Simulation summary

Compound	Symmetry	System	Method	Remark	Result	expt.
beta-V₂O₅	-	-	r²SCAN+rVV10 with HSE06 band edges	-	p-type doping limit above the VBM 1.83 eV; n-type pinning energy below the conduction band minimum -0.31 eV	-
hexagonal PtSn	-	-	OFR2	-	ΔEf -0.60 eV/atom	formation enthalpy = -117 kJ/mol (NiAs type, 298 K)
Sc₃SiS₂	C2/m	-	LDA	-	DOS within ~0.4 eV of EF 0.341 states/eV per atom	-
HfZr3N	Pm-3m	-	r²SCAN	-	450 nm reflectance 50 %; 550 nm reflectance 55 %; 633 nm reflectance 53 %; 650 nm reflectance 54 %	-
K2PdF6	P-3m1	holes	r²SCAN + SOC	The holes are so heavy that they may hop rather than move in bands, which the calculation assumes	thermopower at 900 K for a doping level of 1e+18 cm⁻³ 865 μV K⁻¹; thermopower at 900 K for a doping level of 1e+19 cm⁻³ 666 μV K⁻¹; thermopower at 900 K for a doping level of 1e+20 cm⁻³ 468 μV K⁻¹; thermopower at 900 K for a doping level of 1e+21 cm⁻³ 268 μV K⁻¹	-
cuprite (Cu₂O)	-	(2 2 1) surface plane	r²SCAN	-	specific surface energy 0.86 J/m²	-
Ca2LaCu4Ga2	C2/m	-	r²SCAN	-	CIE L* 82; a* coordinate in CIELAB color space -1; CIELAB yellow-blue coordinate b* 9; CIELAB chroma C* 9	-
Cu₂CoSe₄	C2/m	-	r²SCAN	-	Co–Se nearest-neighbor distance 2.40 Å; Cu–Se nearest-neighbor distance 2.44 Å	-
RbLaSiS₄	Pnma	-	r²SCAN+rVV10 shifted to the HSE06 gap	-	photon energy at which the direct absorption coefficient reaches 1 μm⁻¹ 3.78 eV; calculated absorption onset relative to the band gap 0.10 eV; photon energy at which the direct absorption coefficient reaches 10 μm⁻¹ 4.41 eV; direct absorption coefficient at 589 nm 0.00 per μm; ideal PCE at 0.5 μm absorber thickness (direct transitions only) 0.3 %	-
YIr₃B	Pm3̄m	neutral Y vacancy (V_{Y})	r²SCAN	-	ΔM_tot per vacancy 0.00 μ_B	-
LaRuPtGa₂	P4/nmm	-	r²SCAN	-	density of states at the Fermi energy 0.65 per eV per atom	-
Pb₃Sn₂SSe₄	R3m	-	HSE06	-	calculated direct gap Eg,dir 0.350 eV	-
film of Pbca PdS₂(001) on R3̄m NaScO₂(0001)	-	-	r²SCAN+rVV10 with HSE06 band edges	-	valence-band offset (PdS₂ minus NaScO₂) -0.0833 eV; conduction-band offset (PdS₂ minus NaScO₂) -4.96 eV	-
wurtzite AlN	P63mc	C on N's site next to Zn on Al's site	PBE0	-	binding energy of the complex (positive means attraction) for (C_{N}-Zn_{Al})⁰ from C_{N}⁰ + Zn_{Al}⁰ 1.13 eV; binding energy of the complex (positive means attraction) for (C_{N}-Zn_{Al})¹⁻ from C_{N}⁰ + Zn_{Al}¹⁻ 0.56 eV; binding energy of the complex (positive means attraction) for (C_{N}-Zn_{Al})²⁻ from C_{N}¹⁻ + Zn_{Al}¹⁻ -0.70 eV	-
Li6Nb2O7	P-1	-	G0W0@r²SCAN (with r²SCAN's spin-orbit coupling added)	-	calculated G0W0+SOC direct band gap 1.69 eV; calculated difference between the direct and fundamental band gaps (G0W0+SOC) 0.16 eV	-
InSn2Bi	P4/mmm	-	r²SCAN+rVV10	-	Fermi-level DOS including spin-orbit effects 0.36 per eV per atom	-
Ba₂SiAs₃	Cmce	-	r²SCAN+rVV10	-	barium 5d density of states at the Fermi energy per eV per barium atom 0.11; silicon 3p density of states at the Fermi energy per eV per silicon atom 0.025; arsenic 4s density of states at the Fermi energy per eV per arsenic atom 0.008; arsenic 4p density of states at the Fermi energy per eV per arsenic atom 0.56	-
MgRhPdZn	F4̄3m	(1 1 0) surface plane, 8.6 Å slab	HISS+SOC	doubtful	DOS within ~0.2 eV of EF 0.183 states/eV per atom	-
CoRh₆Ir	P4/mmm	-	r²SCAN	-	bulk modulus K 275 GPa	-
BiNbO4	I41/a	holes	r²SCAN + SOC	-	thermopower at 900 K for a doping level of 1e+18 cm⁻³ 783 μV K⁻¹; thermopower at 900 K for a doping level of 1e+19 cm⁻³ 584 μV K⁻¹; thermopower at 900 K for a doping level of 1e+20 cm⁻³ 386 μV K⁻¹; thermopower at 900 K for a doping level of 1e+21 cm⁻³ 191 μV K⁻¹	-
monoclinic Y2O3	C2/m	-	r²SCAN	-	maximum phonon frequency 644 cm-1; highest zone-centre LO frequency 644 cm-1; arithmetic mean of the phonon frequencies 314 cm-1; Debye temp. (from avg. phonon frequency) 603 K; largest gap in the phonon spectrum 0 cm-1; vibrational zero-point energy 58.5 meV atom⁻¹	Y2O3 (Ia-3): Debye temperature = 451 K
Ca2W3O8	Cm	-	GW (G0W0@r²SCAN)	-	calculated minimum direct band gap 2.44 eV; QP weight at the VBM 0.76; Z_CBM 0.75; calculated band gap including spin-orbit coupling 2.10 eV; calculated lowest direct bandgap including spin-orbit interaction 2.37 eV	-
SrMnGe2	P21/m	-	r²SCAN	-	calculated VBM–CBM gap 0.00 eV	-
silicon aluminum oxynitride glass (Al/(Si+Al) = 0.05, N/(N+O) = 0.52)	-	-	r²SCAN+rVV10	a learned potential made the glass	harmonic heat capacity at 500 K 0.963 kJ/(kg K); harmonic heat capacity at 600 K 1.03 kJ/(kg K)	-
MnFe₂Pt₂Ni₅	P4/mmm	uniaxial strain ∥ [100]: +1%, transverse dimensions constant	PBEsol	-	⟨dNN⟩ 2.511 Å; minimum distance from Fe to its nearest neighbors 2.478 Å; maximum first-shell bond length around iron 2.625 Å	-
SrCeBiAuO₆	Pm	-	r²SCAN	-	average volume per atom 14.9 A^3/atom	-
Ag6Al	C2/m	-	r²SCAN	-	silver 4d density of states at the Fermi energy per eV per silver atom 0.044; aluminum 3p density of states at the Fermi energy per eV per aluminum atom 0.51	-
Ag₃PTe₄	Pmn2₁	-	r²SCAN + SOC	The undoped crystal's own electrons and holes change the coefficient by 10 μV/K or more up to 10¹⁸ per cm³ at 300 K, up to 10¹⁹ at 600 K and up to 10²⁰ at 900 K, and the second set's often at heavier doping and lower temperature too. Those values hang on the gap, and on giving electrons and holes the same relaxation time. r2SCAN usually makes a gap too narrow. HSE06 gives these bands a gap of 0.52 eV	intrinsic Saa(900 K) 20 μV K⁻¹; Seebeck coefficient Sb of the undoped material at 600 K -28 μV K⁻¹; Seebeck coefficient Sb of the undoped material at 900 K 35 μV K⁻¹	-
I4/mmm Gd2BiO2(101) on P63/mmc C(0001)	-	-	r²SCAN+rVV10	-	separation work 0.502 J/m²; smallest cross-interface atomic separation 2.83 Å; V_CPD -2.23 eV	-
RbTl₂Cu₂Br₇	R32	-	r²SCAN+rVV10	-	Fermi-level DOS including spin-orbit effects 0.51 per eV per atom	-
amorphous Ge23S44.7Te32.3	-	-	a learned potential	-	ρ 3.775 g/cm³; number density of atoms 31.443 atoms/nm³; average number of nearest neighbors per atom 2.518	-
Sr₃Y₂UP₆	C2/m	evaluated at temperature T = 300 K	r²SCAN+rVV10	-	lattice thermal conductivity along the a axis within a single 100 nm grain 5.1 W/m·K; phonon thermal conductivity in the b direction inside one 100 nm grain 4.6 W/m·K; lattice thermal conductivity along the c axis within a single 100 nm grain 4.5 W/m·K	-